Calculated properties

Formula  Symmetry  Functional  Result
TiCoCu4  F-43m  PBEsol  unit cell volume 288.7 Å³; number of formula units Z 4
silicon diarsenide (SiAs2)  P-3m1  r2SCAN+rVV10  conventional cell volume 266.5 Å³; number of atoms in the cell 12; volume per atom 22.21 Å³
ordered Ga0.5Al0.5Br2  Pnna  HSE06  unit cell volume (24 atoms) 889.9 Å³; volume per atom 37.08 Å³
K4Nb3O10  I4/mmm  r²SCAN  unit cell volume (Z = 2) 477.4 Å³
Al3B4N  R3m  r²SCAN  volume of the conventional unit cell (hexagonal axes, 24 atoms) 218.9 Å³
MgAuCu2  I-4m2  rSCAN  cell volume (Z = 2) 115.0 Å³
ordered Cs0.25K0.25Rb0.5LiTe  I4mm  r²SCAN  unit cell volume 788.3 Å³; number of atoms in the cell 24
Zr2Ga  I4/mcm  vdW-DF-cx  unit-cell volume (12 atoms) 237.7 Å³; volume per atom 19.81 Å³
Ti6Ru6GeAsP4  P-62m  r2SCAN+rVV10  unit-cell volume (Z = 1) 252.9 Å³
YPt2GeSi  P4/nmm  r²SCAN  volume of the conventional unit cell 177.9 Å³; number of formula units Z 2
SiH2Cl2  Cmcm  r2SCAN+D4  volume of the unit cell (Z = 4) 418.2 Å³; volume per atom 20.91 Å³
LiVSiO4  Cmcm  PBE+U  conventional cell volume (28 atoms) 283.4 Å³; volume per atom 10.12 Å³
Zr4O7Te  Pmm2  PBEsol  unit cell volume 168.7 Å³; number of formula units Z 1; volume per atom 14.06 Å³
Ag9Au  Pmmm  r²SCAN  conventional cell volume (Z = 1) 173.2 Å³
Ta4AlC3 MAX phase  -  r2SCAN0  volume of the unit cell (16 atoms) 200.6 Å³
PuBr3F  P1  r2SCAN+rVV10  unit-cell volume 308.0 Å³; number of atoms in the cell 10
NaCu2PSe2S2  Fmm2  PBEsol  conventional cell volume (Z = 4) 640.1 Å³; volume per atom 20.00 Å³
ReMn2B  Cmcm  r²SCAN  volume of the conventional unit cell 175.4 Å³; number of atoms in the cell 16
W2MoO9  Cmmm  PBEsol  unit-cell volume 361.5 Å³; number of atoms in the cell 24
BeZn3Se2S2  Cmm2  HSE06  cell volume (16 atoms) 318.7 Å³
NaBF4  I-4  r²SCAN  volume of the unit cell 146.8 Å³; number of formula units Z 2
Ga6N2As3Sb  Cm  PBE  unit cell volume 480.1 Å³; number of formula units Z 2
trigonal zirconium molybdate  P-3m1  HSE06  cell volume V (Z = 1) 195.0 Å³; volume per atom 17.73 Å³
ScAlTiO5  Cm  r²SCAN  unit cell volume 173.4 Å³; number of formula units Z 2; volume per atom 10.84 Å³